orthorhombic In5As3Se3 (space group Pmm2, orthorhombic) by r2SCAN+rVV10, harmonic -> maximum phonon frequency (dispersion-corrected r2SCAN) 248 1/cm, vibrational entropy at 298 K (dispersion-corrected r2SCAN) 440 J/(mol K), most negative phonon frequency with r2SCAN+rVV10 (imaginary shown as negative, 0 if no mode is imaginary) 0 1/cm, single-axis r.m.s. atomic displacement √⟨u²⟩ of In at T = 0 K (r2SCAN meta-GGA) 0.0429 angstrom, indium mean force constant ⟨F⟩ calculated with r2SCAN 135 N/m, RMS displacement of In along one axis at 298 K (r2SCAN+rVV10) 0.1226 angstrom
hexagonal SnNiCe (space group P63/mmc, hexagonal) by DFT (r2SCAN) -> ΔE_hull 80 meV/atom, E_coh 4.53 eV atom⁻¹, N(E_F) 1.12 per eV per atom, bare electronic specific heat coefficient γ 7.95 mJ/(mol K²), ρ_calc 7.80 g/cm3, ΔH_f (incl. SOC) -0.575 eV atom⁻¹; vs measured: SnNiCe (Pnma): Sommerfeld coefficient 57 mJ/(mol K²) (single crystal, zero field, C/T extrapolated linearly from 0.3-0.8 K to 0 K, specific heat)